Calculated properties

Calculations on Ba2YTaO6 (Fm-3m) with DFT-HSE06 yield a cell volume of 601.6 Å³ and a number of atoms in the cell of 40.
With PET-MAD-S 1.6 (machine-learned potential), we obtain for trigonal AlAs4Ga3 (P3m1, No. 156) a cell volume of 182.9 Å³, a number of formula units Z of 1 and a volume per atom of 22.86 Å³.
Calculations on RhInBi (Fmmm) with DFT-r2SCAN yield a unit cell volume (24 atoms) of 513.8 Å³.
Calculations on monoclinic AlGaIn2Se6 (Cm, No. 8) with DFT (LDA) yield a conventional cell volume (20 atoms) of 470.6 Å³.
Calculations on monoclinic GaInSe2 (Cm, No. 8) with DFT-r2SCAN yield a unit cell volume of 439.8 Å³ and a number of formula units Z of 4.
Calculations on orthorhombic GeS2 (Fdd2, No. 43) with DFT-HSE06 (remark: it relaxed far from the starting structure) yield a cell volume (Z = 24) of 2078 Å³.
Calculations on rhombohedral HgMgSe2 (R3m, No. 160) with DFT-r2SCAN yield a volume of the conventional unit cell (hexagonal axes) of 334.4 Å³ and a number of formula units Z of 3.
Calculations on tetragonal Co2GaHf (P4/mmm, No. 123) with DFT-PBEsol yield a unit cell volume (Z = 1) of 52.87 Å³.
Calculations on tetragonal N2O5Ta6 (I4/mmm, No. 139) with DFT-r2SCAN yield a unit cell volume of 309.9 Å³ and a number of formula units Z of 2.
With r2SCAN+D4, we obtain for cubic Cd3In4Mg4Zn (P-43m, No. 215) a unit cell volume (12 atoms) of 285.6 Å³.
With DFT-PBEsol, we obtain for rhombohedral CaPSY (R3m, No. 160) a conventional cell volume (hexagonal axes, Z = 3) of 269.4 Å³ and a volume per atom of 22.45 Å³.
Calculations on tetragonal Mo2V5 (I4/mmm, No. 139) with DFT-HSE06 yield a volume of the unit cell of 190.9 Å³ and a number of atoms in the cell of 14.
Calculations on orthorhombic Al2BGaSb4 (Pmm2, No. 25) with DFT-PBEsol yield a unit-cell volume (Z = 1) of 208.5 Å³ and a volume per atom of 26.06 Å³.
Calculations on monoclinic AtCrPo (P21/m, No. 11) with r2SCAN+rVV10 yield a volume of the conventional unit cell of 193.6 Å³ and a number of atoms in the cell of 6.
Calculations on tetragonal GaO4P (I-4, No. 82) with DFT-PBE yield a unit cell volume of 186.4 Å³ and a number of formula units Z of 2.
With PET-OMAD-S (machine-learned potential), we obtain for trigonal CaCd2Sb2 (P-3m1, No. 164) a unit cell volume of 139.1 Å³, a number of formula units Z of 1 and a volume per atom of 27.83 Å³.
Calculations on tetragonal Cl4HgZn (P-4m2, No. 115) with PBE+D3(BJ) yield a unit-cell volume of 158.2 Å³ and a number of atoms in the cell of 6.
Calculations on Sr2CdZnO2S2 (P3m1) with LAK yield a cell volume of 168.9 Å³ and a number of formula units Z of 1.
With PET-OMat-S (machine-learned potential), we obtain for triclinic NbNi10Ta (P-1, No. 2) a unit-cell volume of 142.0 Å³ and a number of formula units Z of 1.
With BEEF-vdW, we obtain for monoclinic Cd2Hg3S2Te3 (Cm, No. 8) a unit cell volume of 665.4 Å³ and a number of formula units Z of 2.
Calculations on tetragonal Li2MgS4Sb (I-42m, No. 121) with DFT-r2SCAN yield a volume of the unit cell (Z = 2) of 365.3 Å³ and a volume per atom of 22.83 Å³.
Calculations on trigonal NbSSe7Sn3 (P3m1, No. 156) with r2SCAN+D3(BJ) yield a volume of the conventional unit cell of 297.2 Å³ and a number of formula units Z of 1.
With HSE03, we obtain for Nb6Au7 (R-3m) a unit cell volume (hexagonal axes, Z = 3) of 694.2 Å³.
With DFT-r2SCAN, we obtain for monoclinic As2H2K3RbZn2 (Pm, No. 6) a volume of the conventional unit cell of 264.1 Å³ and a number of formula units Z of 1.